Q: What does Meep, on r²SCAN with the gap of HSE06 give for Ta4GdO12 [Pm]?
A: The wire-grid extinction ratio at 365 nm is 1.3 dB and the wire-grid transmittance at 365 nm is 92 %.